First-principles data

GaAsP2O8 (space group C2) by r2SCAN, static, by perturbation theory -> powder-averaged static d 0.69 pm/V, largest static d for like polarisations 0.94 pm/V